Simulation summary

| compound | space group | case | theory | result | experimental value |
|---|---|---|---|---|---|
| Al$_2$O$_6$ScY | R-3 | - | HSE06+BSE | ground-state direct-exciton binding energy 1.128 eV; lowest optically allowed excitonic transition energy 5.736 eV; refractive index at 589 nm including excitonic effects 1.959 | - |
| GaNbO$_6$Sr$_2$ | I4/m | - | HSE06+BSE | ground-state direct-exciton binding energy 0.857 eV; refractive index at 589 nm including excitonic effects 2.200 | - |
| AlF$_6$K$_3$ | I4/mmm | - | G0W0+BSE | ground-state direct-exciton binding energy 1.706 eV; refractive index at 589 nm including excitonic effects 1.359 | AlF6K3 (I41/a): refractive index 1.377 (at 589 nm) |
| CN$_2$O$_2$Y$_2$ | P6$_3$/mmc | +1.5% uniaxial strain parallel to [0001] | HSE06+BSE | ground-state direct-exciton binding energy 0.742 eV; refractive index at 589 nm including excitonic effects 2.051 | - |
| F$_2$HNa | P6$_3$/mmc | - | QSGW+BSE | ground-state direct-exciton binding energy 2.545 eV; lowest optically allowed excitonic transition energy 11.49 eV; refractive index at 589 nm including excitonic effects 1.263 | F2HNa (R-3m): refractive index 1.33 (single crystal, at 589 nm, along c) |
| Cl$_4$H$_2$Si$_2$ | P2$_1$/c | at p = 1 GPa | HSE06+BSE | ground-state direct-exciton binding energy 1.660 eV; refractive index at 589 nm including excitonic effects 1.838 | - |
| AgZnAsO4 | I-4 | -0.75% biaxial strain in the (001) plane | HSE06+BSE | ground-state direct-exciton binding energy 0.610 eV; lowest optically allowed excitonic transition energy 2.674 eV; refractive index at 589 nm including excitonic effects 1.946 | - |
| AgBrCl$_3$Ga | P1 | +1% uniaxial strain parallel to [100] | HSE06+BSE | ground-state direct-exciton binding energy 1.241 eV; lowest optically allowed excitonic transition energy 3.501 eV; refractive index at 589 nm including excitonic effects 1.860 | - |